First-principles data

According to r2SCAN meta-GGA, VRh6Al [P4/mmm] has a CIE L* of 89, a colour parameter a* of -1, a color parameter b* of 1 and a metric chroma C*_ab of 1. According to r2SCAN meta-GGA, CaRh6Ge3Sb [P-6m2] has a CIE L* of 77, a colour parameter a* of 2, a color parameter b* of 3 and a metric chroma C*_ab of 4. At the r2SCAN+rVV10 level, Th2Al2Se [R-3m] shows a CIE L* of 74, a colour parameter a* of 4, a color parameter b* of 0.00 and a metric chroma C*_ab of 4. According to r2SCAN meta-GGA, HfBeB [P-6m2] has a CIE L* of 81, a colour parameter a* of -7, a color parameter b* of 35 and a metric chroma C*_ab of 36. According to r2SCAN meta-GGA, ScZrIr [Pnma] has a CIE L* of 73, a colour parameter a* of 4, a color parameter b* of 1 and a metric chroma C*_ab of 4. At the r2SCAN meta-GGA level, LiRh2Si2 [P4/mbm] shows a CIE L* of 73, a colour parameter a* of -2, a color parameter b* of -3 and a metric chroma C*_ab of 4. At the r2SCAN meta-GGA level, Hf2Cu3Ga4 [Cmce] shows a CIE L* of 78, a colour parameter a* of 2, a color parameter b* of 6 and a metric chroma C*_ab of 6. At the r2SCAN meta-GGA level, V2Mo3Cr [Cmmm] shows a CIE L* of 82, a colour parameter a* of 0.00, a color parameter b* of 3 and a metric chroma C*_ab of 3. According to r2SCAN meta-GGA, NbNiRh [Amm2] has a CIE L* of 80, a colour parameter a* of 0.00, a color parameter b* of 0.00 and a metric chroma C*_ab of 1. According to r2SCAN meta-GGA, YCuAuIn [F-43m] has a CIE L* of 85, a colour parameter a* of -1, a color parameter b* of 14 and a metric chroma C*_ab of 14. At the r2SCAN meta-GGA level, Y2Pt4Al3Sn [P-4m2] shows a CIE L* of 76, a colour parameter a* of 6, a color parameter b* of 7 and a metric chroma C*_ab of 9. According to r2SCAN+rVV10, Y2MnFe [R3m] has a CIE L* of 75, a colour parameter a* of 1, a color parameter b* of 2 and a metric chroma C*_ab of 2.